Computed values

Task: estimate the r2SCAN result for tetragonal Ti2W2Co5Ni (P4/mmm) (remark: another spin order may be lower).
Answer: total spin moment 6.78 μB per formula unit

Q: What does r2SCAN give for orthorhombic Cu5Sc3In2O10 (C222_1)?
A: The total spin moment is 0.00 μB per formula unit.

Q: What does r²SCAN+rVV10 give for Sr2AlOsO6 (C2)?
A: The total spin moment is 0.00 μB per formula unit.

Q: What does r2SCAN give for hexagonal CaMg2GaN3 (P6_3/mmc)?
A: The total spin moment is 0.00 μB per formula unit.

Task: estimate the r2SCAN result for tetragonal Hf4FeIr3 (I4/mmm).
Answer: total spin moment 1.86 μB per formula unit

Q: What does LDA give for tetragonal NpAu2Si2 (I4/mmm) (remark: other calculations of this phase find no net moment)?
A: The total spin moment is 3.97 μB per formula unit.

Task: estimate the r2SCAN result for Sc2In2Ta2N3 (P-3m1).
Answer: total spin moment 0.00 μB per formula unit

Task: estimate the HSE06+D3 result for chalcopyrite-type zinc silicon phosphide.
Answer: total spin moment 0.00 μB per formula unit

Q: What does r2SCAN give for OsRhAl2 (I4/mmm)?
A: The total spin moment is 0.00 μB per formula unit.

Q: What does PBE give for tetragonal Mn3Co (P4/mmm) (remark: doubtful)?
A: The total spin moment is 5.81 μB per formula unit.

Q: What does r²SCAN+U give for orthorhombic Li3Ni2Sc3O8 (F222)?
A: The total spin moment is 0.00 μB per formula unit.

Q: What does PBEsol give for rhombohedral Y3TiO6 (R3) (remark: another spin order may be lower)?
A: The total spin moment is 1.0 μB per formula unit.

Task: estimate the r2SCAN result for cubic YRhTe (F-43m).
Answer: total spin moment 0.00 μB per formula unit

Q: What does r²SCAN+rVV10 give for monoclinic Na2ZnSiSe3S (Pc)?
A: The total spin moment is 0.00 μB per formula unit.

Task: estimate the PBEsol result for rhombohedral Sb4MnSe8 (R-3m) (remark: another spin order may be lower).
Answer: total spin moment 3.89 μB per formula unit

Q: What does r²SCANh give for monoclinic NaPSe2 (Pm)?
A: The total spin moment is 0.00 μB per formula unit.